compound; symmetry; case; functional; result
Ir5NiMg2B2; P4/mbm; -; r2SCAN; unsigned on-site spin magnetic moment (Ni, w/ SOC) 0.82 μB
Ba2ZnF6; I4/mmm; -3% biaxial strain in the (110) plane; HSE06+BSE; "E_b (lowest direct exciton) 1.447 eV; energy of the lowest optically active exciton 7.177 eV; BSE refractive index at 589 nm 1.633"
VMnFe2; F-43m; -; r2SCAN; "imaginary part of the dielectric constant due to interband transitions at 3 eV 19; imaginary part of the dielectric constant due to interband transitions at 5 eV 7.8"
cuprite (Cu2O); -; biaxial ε_∥ = -1.5%, (111) plane; PET-MAD-S 1.6 (machine-learned potential); "strain energy E_s 0.497 meV/atom; mean in-plane stress (negative in compression) -0.441 GPa"
GaYSe3; R3m; -; HLE16; calculated electronic band gap 0.70 eV
Ba3Sc2TeO9; P63mc; -; r2SCAN shifted to the HSE06 gap; "direct absorption onset at α = 1 μm⁻¹ 5.55 eV; calculated absorption edge offset above E_g 0.58 eV; direct absorption onset at α = 10 μm⁻¹ 5.95 eV; α_dir(589 nm) 0.00 per μm; maximum theoretical PV efficiency for a 0.5-micrometer-thick absorber (direct absorption only) 0.0 %"
cubic BAs(111)B grown on hexagonal InN(10-10); -; -; r2SCAN+rVV10; "interface separation energy 2.77 J m⁻²; shortest interatomic distance across the interface 1.47 Å; dipole potential step across the interface 0.83 eV"
C22H24Te4; P-1; -; rVV10; heat of formation -0.01 eV/atom
LaY5As6; C2/m; (010) surface, 12.3 Å film; HSE06; calculated electronic band gap 0.00 eV
Sn2In2LaBa; P-3m1; -; r2SCAN; electronic DOS at the Fermi energy 0.38 per eV per atom
pyroxmangite (MnSiO3); -; -; r2SCAN+U; net magnetization 0.00 μB/atom
sinoite (Si2N2O); -; vacancy–B complex (v(O)–B(Si)); r2SCAN; "donor level (+1/0) above E_v 2.06 eV; acceptor level (0/-1) above E_v 3.29 eV"